{"formula": "CaAl2O4 (monocalcium aluminate)", "sg": "P2_1/m", "xc": "DFT (r2SCAN)", "unit cell volume [Å³]": 144.2, "number of atoms in the cell": 14}
{"formula": "CaHgO2", "sg": "P6_3/mmc", "xc": "r²SCAN+D3(BJ)-ATM", "cell volume V (8 atoms) [Å³]": 136.4}
{"formula": "LaThB2C2", "sg": "C2/m", "xc": "DFT (r2SCAN)", "cell volume V [Å³]": 385.4, "number of atoms in the cell": 24}
{"formula": "CaVO2", "sg": "R-3m", "xc": "hybrid DFT (HSE06)", "remark": "not the ground state", "unit cell volume (hexagonal axes, 12 atoms) [Å³]": 140.2, "volume per atom [Å³]": 11.68}
{"formula": "ZnCu2", "sg": "I4/mmm", "xc": "PET-MAD-S 1.6 (machine-learned potential)", "volume of the conventional unit cell [Å³]": 72.59, "number of formula units Z": 2}
{"formula": "ScCo2B2", "sg": "Fddd", "xc": "DFT-PBEsol", "remark": "doubtful: it relaxed to a cell whose proportions differ from the given one's by over 8%", "cell volume V (40 atoms) [Å³]": 433.2}
{"formula": "Na5SbO5", "sg": "C2/m", "xc": "DFT (r2SCAN)", "unit cell volume [Å³]": 284.9, "number of atoms in the cell": 22}
{"formula": "Ba3GeSi2O9", "sg": "Amm2", "xc": "DFT (r2SCAN)", "unit cell volume [Å³]": 517.5, "number of formula units Z": 2}
{"formula": "In3GaTeSe2S", "sg": "P1", "xc": "r²SCAN+D3(BJ)", "volume of the unit cell [Å³]": 468.6, "number of formula units Z": 2, "volume per atom [Å³]": 29.29}
{"formula": "LuCoPO", "sg": "P4/nmm", "xc": "hybrid DFT (HSE06)", "unit cell volume (Z = 2) [Å³]": 110.8}
{"formula": "HfZrCo4", "sg": "F-43m", "xc": "DFT-PBEsol", "cell volume V [Å³]": 312.5, "number of formula units Z": 4, "volume per atom [Å³]": 13.02}
{"formula": "SrTlO6I", "sg": "P312", "xc": "DFT-PBEsol", "unit-cell volume (Z = 1) [Å³]": 137.5}
{"formula": "NaTl2NbSe4", "sg": "I-42m", "xc": "DFT (r2SCAN)", "unit cell volume (Z = 2) [Å³]": 474.5}
{"formula": "Ba2Nd2Fe4O11", "sg": "Cmmm", "xc": "PBE+U", "unit cell volume [Å³]": 498.6, "number of formula units Z": 2}
{"formula": "LuWF6", "sg": "Fm-3m", "xc": "PET-MAD-S 1.6 (machine-learned potential)", "volume of the conventional unit cell (Z = 4) [Å³]": 578.2, "volume per atom [Å³]": 18.07}
{"formula": "Hg3Ni2Te2Cl6", "sg": "P-3m1", "xc": "DFT (r2SCAN)", "conventional cell volume [Å³]": 358.4, "number of formula units Z": 1}
{"formula": "A15 Ta3Au", "xc": "AM05", "cell volume [Å³]": 138.5, "number of atoms in the cell": 8, "volume per atom [Å³]": 17.32}
{"formula": "MgTiN2", "sg": "R-3m", "xc": "r²SCANh", "unit cell volume (hexagonal axes) [Å³]": 116.4, "number of formula units Z": 3}
{"formula": "HfTiVN3", "sg": "P3m1", "xc": "MS-PBEl", "unit cell volume (6 atoms) [Å³]": 59.97}
{"formula": "CsLaAl2Ge2", "sg": "Pmm2", "xc": "DFT-PBEsol", "conventional cell volume [Å³]": 161.1, "number of atoms in the cell": 6, "volume per atom [Å³]": 26.85}
{"formula": "WCoIr2", "sg": "Cmcm", "xc": "DFT (r2SCAN)", "cell volume (16 atoms) [Å³]": 218.9}
{"formula": "LiAg2Ga3O6", "sg": "C2/m", "xc": "r²SCAN+D4", "unit cell volume [Å³]": 276.5, "number of formula units Z": 2}
{"formula": "In6AlSb7", "sg": "R3m", "xc": "PBEsol+D3", "unit cell volume (hexagonal axes, Z = 3) [Å³]": 1415}
{"formula": "ilmenite NiTiO3", "sg": "R-3", "xc": "rev-vdW-DF2", "conventional cell volume (hexagonal axes, 30 atoms) [Å³]": 300.6}